Calculations on Sr2PtCu3As4 in No. 115 with r²SCAN yield a width of hyperbolic range of 0.00 eV and a mean interband ε2 from 800 to 2500 nm of 30. With r²SCAN, we obtain for LaMg3Pd in P21/m a width of hyperbolic range of 0.00 eV and a mean interband ε2 from 800 to 2500 nm of 49. Calculations on Sc4Ni3Ru in No. 123 with r²SCAN yield a width of hyperbolic range of 0.00 eV and a mean interband ε2 from 800 to 2500 nm of 29.